compound & symmetry & system & functional & remark & result \\
\hline
Ti$_4$TaCo & No. 65 & - & r2SCAN & - & magnetisation 0.15 T; spin polarisation at Fermi level -3 % \\
GaGe$_2$Bi & No. 122 & - & HSE06 & doubtful: it includes the strain energy of another functional's geometry & formation energy 0.10 eV per atom \\
Ag$_{2}$BeSiTe$_{2}$Se$_{2}$ & C2, monoclinic & - & LAK & doubtful & hole mass (harmonic mean over directions) 0.868 m_e \\
Bi$_2$CuIrO$_6$ & No. 14 & - & HSE06 & - & computed least direct gap 0.76 eV \\
B2AsP & P-4m2 & P vacancy, in the growth that favours it most & r2SCAN with HSE06 band edges & further charges may be stable & formation energy with Fermi level at valence band top (charge +1) 4.71 eV; formation energy with Fermi level at valence band top (charge -1) 4.60 eV; formation energy with Fermi level at valence band top (charge -2) 5.83 eV; formation energy with Fermi level at valence band top (charge -3) 7.79 eV \\
V$_4$AuGaN$_2$ & No. 187 & - & r2SCAN & - & states at the Fermi level per eV per atom of its element (V 3d) 0.83; states at the Fermi level per eV per atom of its element (Au 5d) 0.12; states at the Fermi level per eV per atom of its element (Ga 4s) 0.053; states at the Fermi level per eV per atom of its element (Ga 4p) 0.16; states at the Fermi level per eV per atom of its element (N 2p) 0.097 \\
BaTaSe$_3$ & No. 14 & - & r2SCAN+rVV10 & - & formation energy -1.43 eV per atom \\
CaHf(BO$_3$)$_2$ & No. 148 & - & r2SCAN & - & field gradient Vzz (O) -5.60 ×10²¹ V/m²; field gradient's asymmetry (O) 1; quadrupole coupling size (O) 3.46 MHz; highest NQR line (O) 0.917 MHz \\
Rb2GeOSe2 & P-1 & - & r2SCAN+SOC & - & r2SCAN gap with the coupling 2.70 eV \\
C$_{20}$H$_{22}$N$_2$O$_{10}$ & No. 2 & - & r2SCAN+rVV10 & - & energy above hull 184 meV/atom; cohesive energy 4.95 eV/atom; density 1.63 g/cm³ \\
Cu$_2$BeSiTe$_4$ & No. 121 & - & r2SCAN's bands fitted to HSE06's (with spin-orbit coupling) & - & band gap of the bands used, in HSE06 with spin-orbit coupling 0.64 eV \\
CuTa2S4 & P3m1 & - & r2SCAN+rVV10 & - & volume 17.6 Å³ per atom \\